Calculated properties

Q: What does r2SCAN+rVV10 give for Sr3Nd2UAs6 (space group C2/m) (remark: 4f levels left out)?
A: The energy above hull is 36 meV/atom, the density is 6.09 g/cm³ and the formation energy with spin-orbit coupling is -1.435 eV/atom.